Computed values

compound  symmetry  method  remark  result
CdY intermetallic  Pm-3m, no. 221  optB88-vdW  -  volume of the conventional unit cell (2 atoms) 52.30 Å³; volume per atom 26.15 Å³
calcium nickel hydride CaNiH3  Pm-3m, no. 221  DFT-PBE  -  volume of the conventional unit cell 43.82 Å³; number of atoms in the cell 5; volume per atom 8.764 Å³
scandium osmium phosphide ScOsP  P-62m, no. 189  DFT (r2SCAN)  -  volume of the conventional unit cell (Z = 3) 134.5 Å³; volume per atom 14.94 Å³
bismuth iron scandium oxide Bi2FeScO6  P4/mmm, no. 123  MACE-MPA-0 (machine-learned potential)  -  volume of the conventional unit cell 127.9 Å³; number of atoms in the cell 10
InSiI5  C2/c, no. 15  r2SCAN+rVV10  -  volume of the conventional unit cell (56 atoms) 2347 Å³
indium tantalum telluride InTaTe4  P2/c, no. 13  DFT (r2SCAN)  -  volume of the conventional unit cell 378.3 Å³; number of formula units Z 2
Hg3Cd3Sb2Br6  P-3m1, no. 164  r2SCAN+rVV10  -  volume of the conventional unit cell 445.2 Å³; number of formula units Z 1; volume per atom 31.80 Å³
TaCu5 intermetallic  P-62m, no. 189  SevenNet-l3i5 (machine-learned potential)  doubtful: it relaxed to a cell whose proportions differ from the given one's by over 8%  volume of the conventional unit cell 76.63 Å³; number of atoms in the cell 6
Pt2Sn3 intermetallic  P63/mmc, no. 194  SevenNet-0 (machine-learned potential)  -  volume of the conventional unit cell (10 atoms) 223.9 Å³; volume per atom 22.39 Å³
CuFeO(PO4)  C2/c, no. 15  DFT (r2SCAN)  -  volume of the conventional unit cell (Z = 4) 351.7 Å³; volume per atom 10.99 Å³
Nb2CAs MAX phase  P63/mmc, no. 194  PBEsol, at 300 K with vibrations, on the crystal relaxed again in that  -  volume of the conventional unit cell (Z = 2) 113.0 Å³
barium lanthanum ruthenium sulfide Ba2LaRuS6  Fm-3m, no. 225  DFT-PBEsol  not the ground state  volume of the conventional unit cell (40 atoms) 1007 Å³